Task: estimate the WC result for TiNbC2 in P4/mmm.
Answer: unit cell volume (Z = 1) 42.22 Å³